First-principles data

Task: estimate the rev-vdW-DF2 result for WMnNiAl in F-43m, #216.
Answer: conventional cell volume 203.1 Å³ and number of formula units Z 4

Q: What does HSE06 give for ZnGePAs in I212121?
A: The conventional cell volume is 341.6 Å³ and the number of formula units Z is 4.

Task: estimate the r²SCAN result for La2NiPdGe2 in P-6m2, #187.
Answer: conventional cell volume (6 atoms) 133.6 Å³

Q: What does HSE06 give for Ba2PdS in Imma, #74?
A: The conventional cell volume (Z = 8) is 1082 Å³ and the volume per atom is 33.81 Å³.

Q: What does r²SCAN give for Ti3Mo2C5 in C2/m, #12?
A: The conventional cell volume (20 atoms) is 202.6 Å³.

Q: What does r²SCAN give for Li5Ni2H13 in P4/m, #83?
A: The conventional cell volume is 172.4 Å³ and the number of formula units Z is 1.

Q: What does CHGNet 0.3.0 (machine-learned potential) give for SrNiOTe in Cmcm, #63 (remark: doubtful: it relaxed to a cell whose proportions differ from the given one's by over 8%)?
A: The conventional cell volume (Z = 4) is 359.4 Å³.

Q: What does SCAN give for CsVO3 in Pbcm?
A: The conventional cell volume (20 atoms) is 383.0 Å³.

Q: What does r²SCAN give for CrV2O6 in P42/mnm?
A: The conventional cell volume (Z = 2) is 174.6 Å³.

Task: estimate the GGA-PBE result for L12 ScAl3.
Answer: conventional cell volume 69.24 Å³ and number of formula units Z 1

Task: estimate the GGA-PBEsol result for Pt5Ge4 in I4/m, #87.
Answer: conventional cell volume 314.3 Å³ and number of formula units Z 2

Q: What does r²SCAN give for TmScPt in Pnma, #62?
A: The conventional cell volume (12 atoms) is 261.7 Å³.

Task: estimate the vdW-DF-cx result for rock-salt PbS.
Answer: conventional cell volume 207.0 Å³, number of atoms in the cell 8 and volume per atom 25.88 Å³

Q: What does MACE-MPA-0 (machine-learned potential) give for NaSrP in P-62m?
A: The conventional cell volume (Z = 3) is 230.5 Å³.

Task: estimate the PET-OMAD-S (machine-learned potential) result for Au2TlGa3 in Fmm2, #42.
Answer: conventional cell volume (Z = 4) 461.4 Å³

Task: estimate the r²SCAN+rVV10 result for BaNi2Ge2 in Cmcm, #63.
Answer: conventional cell volume 403.2 Å³ and number of formula units Z 4

Q: What does LDA give for Zr2NTe in P63/mmc, #194?
A: The conventional cell volume is 135.1 Å³, the number of formula units Z is 2 and the volume per atom is 16.88 Å³.

Q: What does r²SCAN give for UTc3C in Pm-3m, #221?
A: The conventional cell volume (Z = 1) is 71.50 Å³ and the volume per atom is 14.30 Å³.

Task: estimate the Stillinger-Weber (force field) result for ordered CdS0.5Te0.5 in R3m, #160.
Answer: conventional cell volume (hexagonal axes) 699.0 Å³, number of atoms in the cell 24 and volume per atom 29.13 Å³

Task: estimate the GGA-PBEsol result for MoN in P63/mmc.
Answer: conventional cell volume 78.59 Å³, number of atoms in the cell 8 and volume per atom 9.823 Å³

Q: What does WC give for ordered YIn0.5Al0.5N2 in P3m1, #156?
A: The conventional cell volume (8 atoms) is 124.8 Å³.

Q: What does r²SCAN give for tetragonal Heusler Rh2MnSb?
A: The conventional cell volume (Z = 2) is 122.3 Å³.

Task: estimate the r²SCAN result for BaSrSi8O18 in P312, #149.
Answer: conventional cell volume 339.0 Å³, number of formula units Z 1 and volume per atom 12.11 Å³

Q: What does AM05 give for NiCu4 in I4/m, #87?
A: The conventional cell volume (10 atoms) is 110.7 Å³.